Simulation summary

Compound & Symmetry & Functional & Remark & Result \\
\hline
FeCl (iron chloride) & F$\bar{4}$3m, cubic & r2SCAN+U+rVV10 & - & unit cell volume 165.6 Å³; number of formula units Z 4 \\
Mg2ScWSO5 & P1 & r2SCAN & - & conventional cell volume 123.3 Å³; number of atoms in the cell 10 \\
intermetallic TaV$_3$Pd$_4$ & Fmm2, orthorhombic & PET-OMAD-S (machine-learned potential) & doubtful & unit cell volume (32 atoms) 463.0 Å³; volume per atom 14.47 Å³ \\
hcp In & P6$_3$/mmc, hexagonal & PBEsol & - & cell volume 51.27 Å³; number of atoms in the cell 2 \\
ZrRhBi & F-43m & r2SCAN & - & unit cell volume 262.9 Å³; number of formula units Z 4 \\
Tl$_2$HfSe$_3$ (thallium hafnium selenide) & C2/m, monoclinic & r2SCAN+rVV10 & - & unit cell volume (Z = 4) 660.5 Å³ \\
In4Te3 & Pnnm & vdW-DF-cx & - & unit cell volume 880.6 Å³; number of formula units Z 4 \\
rock-salt NbC & Fm$\bar{3}$m, cubic & HSE06 & - & volume of the conventional unit cell (8 atoms) 88.24 Å³; volume per atom 11.03 Å³ \\
Zn$_2$ZrGeN$_4$ & Pmn2$_1$, orthorhombic & r2SCAN & - & cell volume V 198.7 Å³; number of formula units Z 2; volume per atom 12.42 Å³ \\
intermetallic Ti$_6$PdCu$_2$ & I4/mmm, tetragonal & r2SCAN & - & unit-cell volume 278.5 Å³; number of atoms in the cell 18 \\
Nb$_2$Mo$_2$S$_7$Se & P3m1, trigonal & rev-vdW-DF2 & - & unit cell volume 226.3 Å³; number of atoms in the cell 12; volume per atom 18.86 Å³ \\
niningerite (MgS) & - & r2SCAN+U+rVV10 & - & unit-cell volume (Z = 4) 139.8 Å³ \\
Ti$_3$VCr$_2$N$_6$ (titanium vanadium chromium nitride) & C2/m, monoclinic & r2SCAN+rVV10 & - & volume of the unit cell (24 atoms) 220.5 Å³ \\
intermetallic TaWAl$_6$ & P4/mmm, tetragonal & r2SCAN & - & volume of the conventional unit cell 122.1 Å³; number of formula units Z 1 \\
KNaSnF6 & Pna21 & r2SCAN & - & conventional cell volume (Z = 4) 571.0 Å³ \\
intermetallic Lu$_2$Pd$_2$In & P4/mbm, tetragonal & r2SCAN & - & unit-cell volume 207.9 Å³; number of formula units Z 2 \\